{"compound": "tetragonal Cu2Pt5Ta", "space_group": "No. 139", "method": "DFT (r2SCAN)", "Re(ε) at 633 nm": 4.6, "imaginary permittivity ε″ at 633 nm": 31}
{"compound": "tetragonal SnInZn2Ba", "space_group": "No. 129", "method": "DFT (r2SCAN)", "Re(ε) at 633 nm": 4.1, "imaginary permittivity ε″ at 633 nm": 20}
{"compound": "rhombohedral Rh2Se3", "space_group": "No. 167", "method": "DFT (r2SCAN)", "Re(ε) at 633 nm": 15, "imaginary permittivity ε″ at 633 nm": 20}
{"compound": "orthorhombic AlY", "space_group": "No. 57", "method": "DFT (r2SCAN)", "Re(ε) at 633 nm": -2.6, "imaginary permittivity ε″ at 633 nm": 19}
{"compound": "orthorhombic Zn2AuMgLa", "space_group": "No. 44", "method": "DFT (r2SCAN)", "Re(ε) at 633 nm": -8.4, "imaginary permittivity ε″ at 633 nm": 15}
{"compound": "orthorhombic PtCo2", "space_group": "No. 63", "method": "DFT (r2SCAN)", "Re(ε) at 633 nm": -11, "imaginary permittivity ε″ at 633 nm": 31}
{"compound": "orthorhombic ordered Hf1.5Zr0.5Co", "space_group": "No. 26", "method": "DFT (r2SCAN)", "Re(ε) at 633 nm": 6.1, "imaginary permittivity ε″ at 633 nm": 21}
{"compound": "YScPdGa", "space_group": "Amm2", "method": "DFT (r2SCAN)", "Re(ε) at 633 nm": -2.4, "imaginary permittivity ε″ at 633 nm": 18}
{"compound": "monoclinic Mo5Sc", "space_group": "No. 12", "method": "DFT (r2SCAN)", "Re(ε) at 633 nm": -2.0, "imaginary permittivity ε″ at 633 nm": 34}
{"compound": "monoclinic Sn7Cu2Ca6", "space_group": "No. 12", "method": "DFT (r2SCAN)", "Re(ε) at 633 nm": 6.0, "imaginary permittivity ε″ at 633 nm": 16}
{"compound": "tetragonal Au3Pd4Mn", "space_group": "No. 139", "method": "DFT (r2SCAN)", "Re(ε) at 633 nm": -5.8, "imaginary permittivity ε″ at 633 nm": 20}
{"compound": "cubic Cr4CuGeS8", "space_group": "No. 216", "method": "DFT (r2SCAN)", "Re(ε) at 633 nm": 9.5, "imaginary permittivity ε″ at 633 nm": 6.4}
{"compound": "BaPt3GeP", "space_group": "Cmcm", "method": "DFT (r2SCAN)", "Re(ε) at 633 nm": 5.6, "imaginary permittivity ε″ at 633 nm": 15}
{"compound": "hexagonal TaScN2", "space_group": "No. 194", "method": "DFT (r2SCAN)", "Re(ε) at 633 nm": 20, "imaginary permittivity ε″ at 633 nm": 14}
{"compound": "rhombohedral ordered LaSb0.5P0.5", "space_group": "No. 166", "method": "r²SCAN+rVV10", "Re(ε) at 633 nm": 7.1, "imaginary permittivity ε″ at 633 nm": 7.9}
{"compound": "orthorhombic Zn4RuMg", "space_group": "No. 71", "method": "DFT (r2SCAN)", "Re(ε) at 633 nm": 9.1, "imaginary permittivity ε″ at 633 nm": 18}
{"compound": "orthorhombic Cu4Ca3Ge4", "space_group": "No. 71", "method": "DFT (r2SCAN)", "Re(ε) at 633 nm": 2.7, "imaginary permittivity ε″ at 633 nm": 8.7}
{"compound": "Mg6HgPb2", "space_group": "P-62m", "method": "DFT (r2SCAN)", "Re(ε) at 633 nm": -9.5, "imaginary permittivity ε″ at 633 nm": 51}
{"compound": "tetragonal InMg2Ba", "space_group": "No. 129", "method": "DFT (r2SCAN)", "Re(ε) at 633 nm": -11, "imaginary permittivity ε″ at 633 nm": 20}
{"compound": "orthorhombic SnPd2Ba2", "space_group": "No. 71", "method": "DFT (r2SCAN)", "Re(ε) at 633 nm": 2.5, "imaginary permittivity ε″ at 633 nm": 12}
{"compound": "orthorhombic Ga4CuRhY2", "space_group": "No. 38", "method": "DFT (r2SCAN)", "Re(ε) at 633 nm": -1.4, "imaginary permittivity ε″ at 633 nm": 22}
{"compound": "Te", "space_group": "R-3m", "method": "r²SCAN+rVV10", "Re(ε) at 633 nm": -32, "imaginary permittivity ε″ at 633 nm": 2.4}
{"compound": "MnRuPdGa", "space_group": "F-43m", "method": "DFT (r2SCAN)", "Re(ε) at 633 nm": 8.0, "imaginary permittivity ε″ at 633 nm": 18}
{"compound": "orthorhombic YSr3Se4", "space_group": "No. 65", "method": "r²SCAN+rVV10", "Re(ε) at 633 nm": 2.4, "imaginary permittivity ε″ at 633 nm": 0.63}
{"compound": "orthorhombic AlAg2S3", "space_group": "No. 44", "method": "DFT (r2SCAN)", "Re(ε) at 633 nm": 2.2, "imaginary permittivity ε″ at 633 nm": 0.86}
{"compound": "hexagonal IrHf6Sb2", "space_group": "No. 189", "method": "DFT (r2SCAN)", "Re(ε) at 633 nm": 1.4, "imaginary permittivity ε″ at 633 nm": 24}
{"compound": "orthorhombic NbTa2Ge", "space_group": "No. 63", "method": "DFT (r2SCAN)", "Re(ε) at 633 nm": 3.5, "imaginary permittivity ε″ at 633 nm": 24}
{"compound": "Zr2Rh5ZnB2", "space_group": "P4/mbm", "method": "DFT (r2SCAN)", "Re(ε) at 633 nm": 0.86, "imaginary permittivity ε″ at 633 nm": 24}
{"compound": "tetragonal AuCr4V5", "space_group": "No. 123", "method": "DFT (r2SCAN)", "Re(ε) at 633 nm": 13, "imaginary permittivity ε″ at 633 nm": 22}
{"compound": "orthorhombic PtRu5Sc6", "space_group": "No. 65", "method": "DFT (r2SCAN)", "Re(ε) at 633 nm": 1.9, "imaginary permittivity ε″ at 633 nm": 11}
{"compound": "tetragonal Pd12Mg3Te", "space_group": "No. 123", "method": "DFT (r2SCAN)", "Re(ε) at 633 nm": -4.8, "imaginary permittivity ε″ at 633 nm": 21}
{"compound": "La2Ir3PtGe4", "space_group": "P-4m2", "method": "DFT (r2SCAN)", "Re(ε) at 633 nm": -2.4, "imaginary permittivity ε″ at 633 nm": 12}